Q: What does GGA-PBEsol give for Al1 Ni1 O6 Sc2 [R3, no. 146]?
A: The cell volume (hexagonal axes, 30 atoms) is 297.4 Å³ and the volume per atom is 9.913 Å³.

Task: estimate the MACE-MPA-0 (machine-learned potential) result for Cd1 Hg1 O2 [I-42d, no. 122].
Answer: cell volume 287.0 Å³, number of formula units Z 4 and volume per atom 17.94 Å³

Task: estimate the MS-PBEl result for In7Sb2 [P-31m].
Answer: cell volume 238.9 Å³ and number of formula units Z 1

Q: What does r²SCAN give for ordered LiMg0.5Zn0.5 [F-43m, no. 216]?
A: The cell volume is 275.0 Å³, the number of atoms in the cell is 16 and the volume per atom is 17.19 Å³.

Q: What does GGA-PBEsol give for germanium diselenide [I-42d, no. 122]?
A: The cell volume is 320.0 Å³ and the number of formula units Z is 4.

Task: estimate the DFT-LDA result for As2 Ga1 In3 P2 [Cm, no. 8].
Answer: cell volume 397.5 Å³, number of formula units Z 2 and volume per atom 24.85 Å³

Task: estimate the r²SCAN result for Ba3 P3 Ru1 [P1, no. 1].
Answer: cell volume (Z = 8) 1578 Å³

Q: What does r²SCAN give for NbIn [P21/m]?
A: The cell volume is 78.49 Å³ and the number of atoms in the cell is 4.

Task: estimate the vdW-DF2 result for Ge4 S1 Se1 Te2 [C2/m, no. 12].
Answer: cell volume (16 atoms) 453.9 Å³ and volume per atom 28.37 Å³

Q: What does DFT-LDA give for Ba2 O5 Sb2 [P21/c, no. 14]?
A: The cell volume is 300.6 Å³ and the number of formula units Z is 2.

Q: What does r²SCAN give for As3 B1 N1 [P1, no. 1]?
A: The cell volume is 1137 Å³ and the number of atoms in the cell is 50.

Task: estimate the GGA-PBE result for B7 F3 O9 [R3, no. 146].
Answer: cell volume (hexagonal axes) 1292 Å³, number of atoms in the cell 57 and volume per atom 22.66 Å³

Task: estimate the r²SCAN+rVV10 result for PdInSb [F-43m].
Answer: cell volume 267.5 Å³, number of formula units Z 4 and volume per atom 22.29 Å³

Q: What does SevenNet-0 (machine-learned potential) give for hafnium indium carbide [R3m, no. 160]?
A: The cell volume (hexagonal axes, 12 atoms) is 215.3 Å³.

Q: What does r²SCAN+rVV10 give for gadolinium zirconate [Fd-3m, no. 227]?
A: The cell volume (88 atoms) is 1172 Å³.

Task: estimate the r²SCAN+rVV10 result for Cr1 In1 Mo4 V6 [Imm2, no. 44].
Answer: cell volume 342.1 Å³ and number of formula units Z 2

Task: estimate the r²SCAN result for Bi1 Mg16 O32 Zr7 [P2/m, no. 10].
Answer: cell volume (112 atoms) 1458 Å³ and volume per atom 13.02 Å³

Q: What does GGA-PBEsol give for Al1 As1 O1 Zn1 [Pca21, no. 29]?
A: The cell volume is 260.0 Å³, the number of formula units Z is 4 and the volume per atom is 16.25 Å³.

Q: What does MACE-MPA-0 (machine-learned potential) give for N3 V1 Zr2 [Immm, no. 71]?
A: The cell volume (Z = 2) is 135.4 Å³.

Q: What does r²SCAN+rVV10 give for Cl4 Cs1 Sn1 Tl1 [I4mm, no. 107]?
A: The cell volume (14 atoms) is 493.4 Å³.

Q: What does DFT-LDA give for Cs1 O8 S2 Sc1 [P-3m1, no. 164]?
A: The cell volume (12 atoms) is 191.4 Å³.

Task: estimate the EAM (force field) result for Al10 Co1 W1 [R-3, no. 148].
Answer: cell volume (hexagonal axes) 587.4 Å³ and number of atoms in the cell 36

Task: estimate the SevenNet-l3i5 (machine-learned potential) result for Ag4 Cu2 Ga1 Si1 [R-3m, no. 166].
Answer: cell volume (hexagonal axes, 24 atoms) 380.9 Å³

Q: What does GGA-PBE give for SrMn5As3 [Cmcm]?
A: The cell volume (36 atoms) is 578.9 Å³.